Computed values

[r²SCAN+U] Mo(PO4)F (C2/m, monoclinic): energy above the convex hull = 26 meV atom⁻¹, ρ_calc = 3.80 g cm⁻³
[r²SCAN+rVV10] BaCaAsH (P6_3mc, hexagonal): energy above the convex hull = 40 meV atom⁻¹, cohesive energy Ec = 3.56 eV atom⁻¹, ρ_calc = 3.77 g cm⁻³
[DFT-r2SCAN] NaP3O8 (C2/m): energy above the convex hull = 40 meV atom⁻¹, cohesive energy Ec = 5.03 eV atom⁻¹, ρ_calc = 3.06 g cm⁻³
[r²SCAN+rVV10] MgSn2Te4 (C2/m, monoclinic): energy above the convex hull = 49 meV atom⁻¹, cohesive energy Ec = 3.10 eV atom⁻¹, ρ_calc = 5.92 g cm⁻³, ΔEf with SOC = -0.412 eV atom⁻¹
[DFT-r2SCAN] RbK2IF8 (I-4m2): energy above the convex hull = 41 meV atom⁻¹, cohesive energy Ec = 3.22 eV atom⁻¹, ρ_calc = 3.53 g cm⁻³, ΔEf with SOC = -2.318 eV atom⁻¹
[r²SCAN+rVV10] Rb2NaIrBr6 (P-3m1, trigonal): energy above the convex hull = 7 meV atom⁻¹, cohesive energy Ec = 3.24 eV atom⁻¹, ρ_calc = 4.57 g cm⁻³, ΔEf with SOC = -1.313 eV atom⁻¹
[r²SCAN+U] Ba2CrO3F (P4/nmm, tetragonal): energy above the convex hull = 0.0 meV atom⁻¹, ρ_calc = 6.01 g cm⁻³
[DFT-r2SCAN] Ra2NbF8 (Cm): energy above the convex hull = 15 meV atom⁻¹, cohesive energy Ec = 5.24 eV atom⁻¹, ρ_calc = 6.36 g cm⁻³, ΔEf with SOC = -3.744 eV atom⁻¹
[DFT-r2SCAN] K3YIn2O6 (C2/m, monoclinic): energy above the convex hull = 23 meV atom⁻¹, cohesive energy Ec = 4.57 eV atom⁻¹, ρ_calc = 4.91 g cm⁻³
[r²SCAN+U] TlGaUBr6 (P-31c): energy above the convex hull = 107 meV atom⁻¹, ρ_calc = 4.71 g cm⁻³
[DFT-r2SCAN] Cs2Li14Pb3O14 (Immm): energy above the convex hull = 0.0 meV atom⁻¹, cohesive energy Ec = 3.93 eV atom⁻¹, ρ_calc = 5.29 g cm⁻³, ΔEf with SOC = -1.739 eV atom⁻¹
[r²SCAN+rVV10] LiBaBiCl6 (P312, trigonal): energy above the convex hull = 52 meV atom⁻¹, cohesive energy Ec = 3.57 eV atom⁻¹, ρ_calc = 3.55 g cm⁻³, ΔEf with SOC = -1.938 eV atom⁻¹